Crystal, Space group, Case, Method, Long-wavelength refractive index from DMFT
CrVO4-type VPO4, Cmcm, "double counting: following, bands: r2scan, kelvin: 1200, wavelength: 633", "r²SCAN+DMFT at 1200 K with no U on the anions, paramagnetic, at long wavelengths", 1.89